Simulation summary

Within HSE06+SOC, tetragonal ordered AlSb₀.₅P₀.₅ [No. 115] is found to have an undoped a-axis Seebeck coefficient at 600 K of -69 μV K⁻¹, an undoped a-axis Seebeck coefficient at 900 K of -37 μV K⁻¹, an intrinsic Seebeck coefficient along the c axis at 600 K of -455 μV K⁻¹ and an intrinsic Seebeck coefficient along the c axis at 900 K of -331 μV K⁻¹.
Within HSE06, Mn on Mo's site in scheelite-type CaMoO4 [I41/a] (remark: further charges may be stable) is found to have a zero-phonon energy for electron capture at a centre of charge 0 of 2.89 eV, a reorganization energy for electron capture by the q = 0 defect of 1.05 eV, a mean phonon energy E_ph for capture of an electron by the 0 charge state of 87 meV, a lower bound on the HR factor for electron capture at charge 0 of 12.1, a classical NMP barrier (e⁻ capture, initial charge state 0) of 0.80 eV and a vertical emission energy for radiative electron capture by the 0 state of 1.84 eV.
orthorhombic AgYBaTe₂S [No. 63] was studied in r²SCAN+rVV10, where its Y-site V_zz equals 1.25 ×10²¹ V/m², its electric field gradient asymmetry η at the yttrium nucleus equals 0.93, its Te-site V_zz equals 11.6 ×10²¹ V/m², its electric field gradient asymmetry η at the tellurium nucleus equals 0.12, its S-site V_zz equals 4.17 ×10²¹ V/m² and its electric field gradient asymmetry η at the sulfur nucleus equals 0.52.
Pt2FeAl [Pmmm] was studied in r²SCAN, where its minimum Pt–Al interatomic distance equals 2.68 Å and its minimum Pt–Fe interatomic distance equals 2.68 Å.